compound; symmetry; case; functional; result
perovskite SrUO3; -; -; r2SCAN+U; "effective hole mass along the crystallographic c axis 2.6 m₀; m_h* (∥ b) 3.6 m₀; effective mass of holes in the a direction 3.8 m₀"
W3Al4; No. 139; same cell size and shape as W3Si4; SevenNet-0 (machine-learned potential); lowest zone-centre optic mode frequency (negative when imaginary) 57.12 cm-1